Calculated properties

crystal & symmetry & system & theory & remark & result \\
\hline
tetragonal LaHfNi$_{2}$ & P4/mmm & - & r2SCAN & - & hyperbolic bandwidth 0.00 eV; ⟨ε$_{2}$^inter⟩ (800–2500 nm) 30 \\
MgIrO4 & Pnc2 & - & r2SCAN & - & magnetization M 0.00 Bohr magnetons per atom \\
monoclinic BaZnIrO$_{5}$ & C2/c & - & r2SCAN shifted to the HSE06 gap & - & computed onset energy in excess of the band gap E$_{g}$ 0.15 eV; direct absorption onset at α = 10 μm⁻¹ 1.95 eV; direct optical absorption coefficient α at λ = 589 nm 17 per μm; ideal solar cell efficiency for a 0.5 μm thick absorber with direct absorption only 25.9 % \\
In$_{0.62}$Zn$_{0.24}$Al$_{0.09}$Ga$_{0.05}$O$_{x}$ glass & - & - & r2SCAN with HSE06's shift & a learned potential made the glass & index of refraction (n) for 633 nm light 2.083 \\
triclinic C$_{12}$H$_{12}$Br$_{2}$Cl$_{2}$CuN$_{2}$ & P-1 & - & r2SCAN+rVV10 & - & 2p orbital population per C atom (occupied states) 2.8; occupied C 2p band center relative to the valence band maximum -5.69 eV; 4p orbital population per Br atom (occupied states) 5.6; occupied Br 4p band center relative to the valence band maximum -1.31 eV; 3p orbital population per Cl atom (occupied states) 5.0; occupied Cl 3p band center relative to the valence band maximum -4.14 eV \\
monoclinic CrPS$_{4}$ & C2/m & absolute temperature 300 K & r2SCAN+rVV10 & - & lattice thermal conductivity along the a axis within a single 100 nm grain 9.7 W/mK; grain-interior phonon thermal conductivity parallel to b at 100 nm grain size 6.2 W/mK; c-axis lattice thermal conductivity of a single 100 nm grain 0.98 W/mK \\
cubic CoSbS & P2$_{1}$3 & - & r2SCAN & - & mean Bader effective charge Q$_{B}$ of Co 0.22 e; mean Bader effective charge Q$_{B}$ of Sb 0.59 e; mean Bader effective charge Q$_{B}$ of S -0.80 e \\
rhombohedral ordered Ge$_{0.75}$Sn$_{0.25}$Te & R-3m & - & PBEsol & - & heat of formation -0.14 eV/atom \\